Simulation summary

tetragonal Ta2NbIr in P42/mmc, tetragonal / r²SCAN / unit-cell volume (8 atoms) 136.1 Å³ / volume per atom 17.01 Å³
hexagonal TlVF3 in P63/mmc, hexagonal / r²SCAN+rVV10 / unit-cell volume 156.3 Å³ / number of atoms in the cell 10
WTeMoO9 in Amm2 / MACE-MPA-0 (machine-learned potential) / unit-cell volume 340.0 Å³ / number of formula units Z 2 / volume per atom 14.17 Å³
hexagonal Pt2HgBi in P-6m2, hexagonal / r²SCAN+rVV10 / unit-cell volume 84.88 Å³ / number of atoms in the cell 4
tetragonal Na5Eu4Si4O16F in I-4, tetragonal / r²SCAN / unit-cell volume 754.8 Å³ / number of formula units Z 2
SnCrO4 in Cmmm / MACE-MPA-0 (machine-learned potential) / unit-cell volume 135.6 Å³ / number of atoms in the cell 12
cubic iron platinum (FePt) in Pm-3m, cubic / MEAM (force field) (remark: not the ground state) / unit-cell volume (Z = 1) 25.92 Å³ / volume per atom 12.96 Å³
monoclinic Sr6S5Se in C2/m, monoclinic / HSE / unit-cell volume 672.7 Å³ / number of atoms in the cell 24
InGaSe3 in R-3 / r²SCAN / unit-cell volume (hexagonal axes, 30 atoms) 709.3 Å³
NiAs-type RhBi in P63/mmc, hexagonal / r²SCAN / unit-cell volume 84.04 Å³ / number of formula units Z 2 / volume per atom 21.01 Å³
orthorhombic ordered CsCl0.2I0.8 in Immm, orthorhombic / GGA-PBEsol / unit-cell volume 1053 Å³ / number of atoms in the cell 20
tetragonal SrB2C2 in I4/mcm, tetragonal / r²SCAN / unit-cell volume 237.0 Å³ / number of atoms in the cell 20
monoclinic InCdBiBr4Cl2 in C2, monoclinic / HSE / unit-cell volume (Z = 2) 646.5 Å³
tetragonal TaNb2Si2 in P4/mbm, tetragonal / GGA-PBEsol / unit-cell volume 155.3 Å³ / number of atoms in the cell 10 / volume per atom 15.53 Å³
monoclinic Nb2Se3 in P21/m, monoclinic / HSE / unit-cell volume (Z = 2) 201.4 Å³
monoclinic Mg2ScWO6 in C2/m, monoclinic / HSE / unit-cell volume (20 atoms) 219.9 Å³ / volume per atom 11.00 Å³
monoclinic Nb2MoSiGe5 in C2, monoclinic / r²SCAN / unit-cell volume (Z = 2) 279.3 Å³
rhombohedral Ac2GeAt2 in R-3m, rhombohedral / r²SCAN+rVV10 / unit-cell volume (hexagonal axes, Z = 3) 639.3 Å³
cubic silver (Ag) in Fm-3m, cubic / PBE+D3(BJ) / unit-cell volume (4 atoms) 67.42 Å³
rhombohedral Ag3Mn3VS8 in R-3m, rhombohedral / PET-OMat-S (machine-learned potential) / unit-cell volume (hexagonal axes, Z = 3) 817.7 Å³
tetragonal NiPd2Cu in P4/nmm, tetragonal / r²SCAN / unit-cell volume 105.5 Å³ / number of atoms in the cell 8 / volume per atom 13.19 Å³
tetragonal VPt8 in I4/mmm, tetragonal / r²SCAN / unit-cell volume 270.1 Å³ / number of atoms in the cell 18
TlBa2Nb3O10 in P4/mmm / r²SCAN / unit-cell volume 244.6 Å³ / number of atoms in the cell 16
cubic RhCoP in F-43m, cubic / SCAN+rVV10 / unit-cell volume (Z = 4) 148.7 Å³